In3Rh4Zr2 (space group C2/m) by r2SCAN → ρλ figure of merit along the worst transport axis 38.2 ×10⁻¹⁶ Ω m²
Zn3Pt2IrY3 (space group P-62m) by r2SCAN → ρλ figure of merit along the worst transport axis 27.3 ×10⁻¹⁶ Ω m²
AlTaAu2 (space group P4mm) by r2SCAN → ρλ figure of merit along the worst transport axis 22.5 ×10⁻¹⁶ Ω m²
Ag4SrGe2 (space group Cmmm) by r2SCAN → ρλ figure of merit along the worst transport axis 17.1 ×10⁻¹⁶ Ω m²
Zn3Pd4Ni (space group P4/mmm) by r2SCAN → ρλ figure of merit along the worst transport axis 14.9 ×10⁻¹⁶ Ω m², charge-current spin polarization Pj 43 %
Zr5Si3 (space group I4/mcm) by r2SCAN → ρλ figure of merit along the worst transport axis 38.0 ×10⁻¹⁶ Ω m²
Y2AgAu3 (space group P4mm) by r2SCAN → ρλ figure of merit along the worst transport axis 19.0 ×10⁻¹⁶ Ω m²
AgPt3La2As4 (space group P-4m2) by r2SCAN → ρλ figure of merit along the worst transport axis 52.5 ×10⁻¹⁶ Ω m²